Calculated properties

At the DFT (r2SCAN) level, Mg2Rh3Sb [P-3m1, #164] shows a number of electrons in occupied 4d states per Rh atom of 8.7, a DOS-weighted average of E − EF over occupied Rh 4d states of -2.88 eV, a number of electrons in occupied 5s states per Sb atom of 1.5, a DOS-weighted average of E − EF over occupied Sb 5s states of -11.24 eV, a number of electrons in occupied 5p states per Sb atom of 3.4 and a DOS-weighted average of E − EF over occupied Sb 5p states of -5.25 eV.